Formula  Symmetry  Method  Unit cell volume (Z = 1) [Å³]
Ac2SeTeH2  P-3m1  r²SCAN  142.9